## PbSnSeTe in R3m
PET-MAD-S 1.6 (machine-learned potential) results
unit cell volume (hexagonal axes): 375.4 Å³
number of formula units Z: 3

## BaPbZrSnO6 in F-43m
GGA-PBEsol results
cell volume V: 564.1 Å³
number of formula units Z: 4

## willemite (zinc silicate)
r2SCANh results
unit cell volume (hexagonal axes, 126 atoms): 1555 Å³

## TiTa2W3N6 in P3m1
GGA-PBEsol results
conventional cell volume (Z = 1): 121.8 Å³
volume per atom: 10.15 Å³

## helium in Fm-3m
rVV10 results
remark: doubtful: two programs disagree under rVV10
volume of the unit cell: 66.62 Å³
number of atoms in the cell: 4

## BiSbSi2O7 in C2
SevenNet-0+D3(BJ) (machine-learned potential) results
cell volume V: 297.9 Å³
number of atoms in the cell: 22

## PCl5 in P4/n
HSE06+D3 results
conventional cell volume: 619.9 Å³
number of formula units Z: 4

## TiTa2Nb3Ge3 in R3
HSE results
cell volume (hexagonal axes): 483.9 Å³
number of formula units Z: 3